Calculated properties

| Formula | Symmetry | Functional | Result |
|---|---|---|---|
| Be4MgTe5 | Cmc21, orthorhombic | r2SCAN+rVV10 | cell volume V 973.2 Å³; number of formula units Z 4 |
| GaZnSc2 | Fm-3m, cubic | DFT (PBE) | cell volume V 300.8 Å³; number of formula units Z 4; volume per atom 18.80 Å³ |
| ordered In0.5Ga0.5Sb0.25As0.75 | P3m1, trigonal | HISS+SOC | cell volume V (8 atoms) 212.9 Å³ |
| WIn2Ba3O9 | P-3m1, trigonal | DFT (r2SCAN) | cell volume V 216.9 Å³; number of atoms in the cell 15 |
| GaAgO2 | P4/mmm, tetragonal | PBE+D3(BJ) | cell volume V 51.61 Å³; number of formula units Z 1 |
| Ru3La7 | Pnma, orthorhombic | DFT (r2SCAN) | cell volume V (Z = 4) 1192 Å³; volume per atom 29.80 Å³ |
| MnS2O6F2 | P-3, trigonal | r2SCAN+rVV10 | cell volume V (Z = 1) 150.0 Å³ |
| Na2O2 | P-62m, hexagonal | PBE0 | cell volume V 147.4 Å³; number of atoms in the cell 12 |
| yellow-phase SnCsI3 | - | DFT (LDA) | cell volume V (20 atoms) 801.6 Å³ |
| GaZrSe | P4/nmm, tetragonal | DFT (r2SCAN) | cell volume V (Z = 2) 116.4 Å³; volume per atom 19.39 Å³ |
| Al2NP | P3m1 | DFT (PBEsol) | cell volume V (4 atoms) 59.77 Å³; volume per atom 14.94 Å³ |
| Cd3ZnSTe3 | P3m1 | Stillinger-Weber (force field) | cell volume V 240.8 Å³; number of formula units Z 1 |